Calculations on Hf1 Mo1 N2 V2 (Imm2) with PET-OMAD-S (machine-learned potential) (remark: doubtful: it relaxed to a cell whose proportions differ from the given one's by over 8%) yield a cell volume V (Z = 2) of 144.6 Å³.

Calculations on Ag1 Al1 Bi1 Ca1 Y4 (P2_1/m) with r2SCAN yield a conventional cell volume of 461.6 Å³ and a number of formula units Z of 2.

Calculations on O7 Pd1 Y4 (C2/m) with PBEsol yield a conventional cell volume of 311.8 Å³, a number of formula units Z of 2 and a volume per atom of 12.99 Å³.

Calculations on Ba3 O15 Ta4 Ti1 (Pc) with r2SCAN yield a unit cell volume (46 atoms) of 630.7 Å³ and a volume per atom of 13.71 Å³.

Calculations on Ge1 Si1 (Cm) with Tersoff (force field) yield a cell volume V (20 atoms) of 425.4 Å³.

With PBEsol, we obtain for K1 O3 Ta1 (P4mm) a unit cell volume (Z = 1) of 63.51 Å³.

With SevenNet-0 (machine-learned potential), we obtain for Ge1 Ir1 Mg1 (P-62m) a unit cell volume (9 atoms) of 146.1 Å³ and a volume per atom of 16.24 Å³.

Calculations on Ca1 Mn2 O4 (Pbcm) with BLYP yield a unit-cell volume of 333.5 Å³ and a number of formula units Z of 4.

Calculations on Ba1 Ga3 Ni5 (P4/mbm) with r2SCAN yield a volume of the conventional unit cell (Z = 4) of 576.0 Å³.

With r2SCAN, we obtain for Mo3 N4 Zr1 (P-3m1) a conventional cell volume of 83.90 Å³ and a number of formula units Z of 1.

With r2SCAN, we obtain for Ga2 Ge1 Mg1 N4 (Pc) a unit cell volume (Z = 10) of 923.2 Å³.

Calculations on As3 Be2 P1 Si2 (C2) with PET-OMat-S (machine-learned potential) yield a cell volume V of 299.2 Å³, a number of formula units Z of 2 and a volume per atom of 18.70 Å³.

With PBEsol, we obtain for Ru2 Si2 Zr1 (I4/mmm) a cell volume V of 153.1 Å³ and a number of formula units Z of 2.

Calculations on Be2Si2PSbAs2 (P1) with r2SCAN yield a unit-cell volume (16 atoms) of 314.5 Å³ and a volume per atom of 19.66 Å³.

Calculations on Heusler Rh2MnGe (Fm-3m) with BLYP yield a cell volume (16 atoms) of 235.0 Å³.

With r2SCAN, we obtain for La1 Ni1 Sb2 (P4/nmm) a conventional cell volume (8 atoms) of 197.2 Å³.

Calculations on Bi1 Cr8 F48 Mg3 (P1) with r2SCAN+U+rVV10 yield a unit cell volume (60 atoms) of 736.2 Å³.

Calculations on As1 Au2 Cs1 (Cmcm) with LDA yield a unit cell volume of 489.6 Å³ and a number of atoms in the cell of 16.

With HSE06, we obtain for As1 Bi1 Ca2 Cu2 (P-6m2) a cell volume (Z = 1) of 136.3 Å³ and a volume per atom of 22.71 Å³.

With PBEsol, we obtain for Al3 Cu5 Ni4 (P3m1) a cell volume V (12 atoms) of 137.8 Å³.

With r2SCAN, we obtain for Cu1 Mo1 V2 (P4/nmm) a unit cell volume (8 atoms) of 107.5 Å³ and a volume per atom of 13.43 Å³.

Calculations on F1 Mg3 N3 Ta1 (Pm-3m) with PBEsol yield a cell volume V of 80.88 Å³ and a number of atoms in the cell of 8.

With r2SCAN+rVV10, we obtain for ThSnI6 (P21/m) a unit-cell volume of 608.3 Å³, a number of atoms in the cell of 16 and a volume per atom of 38.02 Å³.

Calculations on LiLa2CuO2Se2 (P-4m2) with r2SCAN yield a conventional cell volume (Z = 1) of 147.4 Å³ and a volume per atom of 18.43 Å³.

Calculations on Cd2 Hg2 S5 Zn1 (Imm2) with Stillinger-Weber (force field) yield a unit cell volume of 476.6 Å³, a number of formula units Z of 2 and a volume per atom of 23.83 Å³.

Calculations on B2 Ca2 O10 Pb1 Y2 (P2_1/c) with r2SCAN yield a unit cell volume of 415.8 Å³, a number of atoms in the cell of 34 and a volume per atom of 12.23 Å³.

Calculations on Ca2 Ge2 O10 Ti1 Zr1 (P-1) with r2SCAN yield a conventional cell volume of 202.2 Å³ and a number of formula units Z of 1.

With r2SCAN, we obtain for Ca2 N1 Pd1 (Cmcm) a unit cell volume of 302.7 Å³ and a number of formula units Z of 4.

With r2SCAN+rVV10, we obtain for Bi4 Ni1 Rh1 (P2_1/c) a volume of the conventional unit cell of 289.3 Å³ and a number of formula units Z of 2.

Calculations on SiSn (P-6m2) with PBE yield a unit cell volume of 111.1 Å³ and a number of formula units Z of 2.

With r2SCAN, we obtain for Ge4 Lu2 Mn3 Ni1 (C222) (remark: doubtful) a unit cell volume of 338.3 Å³, a number of formula units Z of 2 and a volume per atom of 16.92 Å³.

With r2SCAN, we obtain for Au1 Pt2 Sc3 (P4/mmm) a conventional cell volume (Z = 1) of 109.5 Å³.